DFT results

Formula, Theory, Interface energy [J/m²]
PdGa₅/CdS (0001) Schottky junction, r2SCAN, 0.15
"Ir₂Si/Si (001) Schottky junction, with Hf segregated at the interface", r2SCAN, -0.43
Ni3Si on AlN(000-1), r2SCAN, 2.12
RhSn2 on 6H-SiC(000-1), r2SCAN, 1.41
Ta3Au on GaP(110), r2SCAN, 0.73
ZrB₂/4H-SiC (000-1) Schottky junction, r2SCAN, 1.42
TiNi₃/6H-SiC (0001) Schottky junction, r2SCAN, 1.40
ScSb/InP (001) Schottky junction, r2SCAN, -0.13